DFT results

a learned potential, harmonic, at constant volume, on a structure that the potential relaxed and DFT didn't run on Ni2H3AsO6 in Cm finished: lattice specific heat Cv at 298 K (harmonic phonons, ML potential) = 168 J/(mol K)
PET-OMat, harmonic, at constant volume, on a structure that the potential relaxed and DFT didn't run on LiCu5Be(BF4)F12 in P1 finished: lattice specific heat Cv at 298 K (harmonic phonons, ML potential) = 482 J/(mol K)
a learned potential, harmonic, at constant volume, on a structure that the potential relaxed and DFT didn't run on WAlB in Cmcm finished: lattice specific heat Cv at 298 K (harmonic phonons, ML potential) = 57.9 J/(mol K)
a learned potential, harmonic, at constant volume, on a structure that the potential relaxed and DFT didn't run on MgHfGe in Pnma, element: Ge finished: lattice specific heat Cv at 298 K (harmonic phonons, ML potential) = 69.3 J/(mol K)
PET-MAD, harmonic, at constant volume, on a structure that the potential relaxed and DFT didn't run on MgWH4 in I41/amd, element: H finished: lattice specific heat Cv at 298 K (harmonic phonons, ML potential) = 58.8 J/(mol K)
a learned potential, harmonic, at constant volume, on a structure that the potential relaxed and DFT didn't run on LaCrO4F in Pnma finished: lattice specific heat Cv at 298 K (harmonic phonons, ML potential) = 133.7 J/(mol K)
a learned potential, harmonic, at constant volume, on a structure that the potential relaxed and DFT didn't run on RuBe2Zn in Fm-3m finished: lattice specific heat Cv at 298 K (harmonic phonons, ML potential) = 82.8 J/(mol K)
a learned potential, harmonic, at constant volume, on a structure that the potential relaxed and DFT didn't run on SrTcRhSi2 in P4/nmm finished: lattice specific heat Cv at 298 K (harmonic phonons, ML potential) = 112.0 J/(mol K)
a learned potential, harmonic, at constant volume, on a structure that the potential relaxed and DFT didn't run on IrZn2 in Cmcm, element: Zn finished: lattice specific heat Cv at 298 K (harmonic phonons, ML potential) = 71.1 J/(mol K)
a learned potential, harmonic, at constant volume, on a structure that the potential relaxed and DFT didn't run on ScNb2As in Cmcm finished: lattice specific heat Cv at 298 K (harmonic phonons, ML potential) = 92.8 J/(mol K)
a learned potential, harmonic, at constant volume, on a structure that the potential relaxed and DFT didn't run on LiLuO2 in I4_1/amd, element: Li finished: lattice specific heat Cv at 298 K (harmonic phonons, ML potential) = 81.2 J/(mol K)
a learned potential, harmonic, at constant volume, on a structure that the potential relaxed and DFT didn't run on ordered Ba0.8Sr0.2O in I4/mmm finished: lattice specific heat Cv at 298 K (harmonic phonons, ML potential) = 46.2 J/(mol K)
a learned potential, harmonic, at constant volume, on a structure that the potential relaxed and DFT didn't run on SrMo2N2 in R-3m, element: Mo finished: lattice specific heat Cv at 298 K (harmonic phonons, ML potential) = 103.0 J/(mol K)
a learned potential, harmonic, at constant volume, on a structure that the potential relaxed and DFT didn't run on ordered Cs3TeBr0.5Cl0.5 in P4mm finished: lattice specific heat Cv at 298 K (harmonic phonons, ML potential) = 123.5 J/(mol K)
a learned potential, harmonic, at constant volume, on a structure that the potential relaxed and DFT didn't run on monochlorosilane (SiH3Cl) in Cmc2_1 finished: lattice specific heat Cv at 298 K (harmonic phonons, ML potential) = 67.0 J/(mol K)
a learned potential, harmonic, at constant volume, on a structure that the potential relaxed and DFT didn't run on Li2WO5H2 in P1 finished: lattice specific heat Cv at 298 K (harmonic phonons, ML potential) = 164 J/(mol K)
a learned potential, harmonic, at constant volume, on a structure that the potential relaxed and DFT didn't run on LaAu3In4 in P4/mmm, element: La finished: lattice specific heat Cv at 298 K (harmonic phonons, ML potential) = 195.2 J/(mol K)
a learned potential, harmonic, at constant volume, on a structure that the potential relaxed and DFT didn't run on dicalcium hexaborate (Ca2B6O11) in P2_1/c, element: Ca finished: lattice specific heat Cv at 298 K (harmonic phonons, ML potential) = 247 J/(mol K)
a learned potential, harmonic, at constant volume, on a structure that the potential relaxed and DFT didn't run on GaPH2Br2 in Imm2 finished: lattice specific heat Cv at 298 K (harmonic phonons, ML potential) = 108.6 J/(mol K)
a learned potential, harmonic, at constant volume, on a structure that the potential relaxed and DFT didn't run on Y2IClO6 in P1, element: I finished: lattice specific heat Cv at 298 K (harmonic phonons, ML potential) = 189 J/(mol K)
a learned potential, harmonic, at constant volume, on a structure that the potential relaxed and DFT didn't run on LiMnGeF7 in C2 finished: lattice specific heat Cv at 298 K (harmonic phonons, ML potential) = 199 J/(mol K)
a learned potential, harmonic, at constant volume, on a structure that the potential relaxed and DFT didn't run on Ca2PbMoO6 in Pc finished: lattice specific heat Cv at 298 K (harmonic phonons, ML potential) = 199 J/(mol K)
a learned potential, harmonic, at constant volume, on a structure that the potential relaxed and DFT didn't run on Ba5O4(O2) in Cm finished: lattice specific heat Cv at 298 K (harmonic phonons, ML potential) = 249 J/(mol K)
PET-MAD, harmonic, at constant volume, on a structure that the potential relaxed and DFT didn't run on Hf9Re3PtSi in P63/mmc, element: Si finished: lattice specific heat Cv at 298 K (harmonic phonons, ML potential) = 335 J/(mol K)